Simulation summary

formula & space group & system & method & remark & result \\
\hline
ScCo2Ni2InSn2 & P-4m2 & - & r²SCAN & - & ρ 8.56 g/cc; formation energy ΔE$_{cp}$ relative to the most competing phases 161 meV atom⁻¹; atomization energy per atom 4.12 eV/atom; electronic DOS g(E$_F$) 0.51 per eV per atom \\
PaFeNiH$_6$ (protactinium iron nickel hydride) & #187 & - & r²SCAN & - & N(E$_F$) including spin-orbit coupling 0.32 per eV per atom \\
kermesite (Sb$_2$OS$_2$) & #2 & (10$\bar{1}$) surface plane, terminated by S over S and 2 Sb, from the bulk band edges & r²SCAN+rVV10 & - & surface electron affinity 3.89 eV \\
CeThCN & #123 & - & r²SCAN & the magnetic order is undecided & net spin moment 0.00 μB/atom \\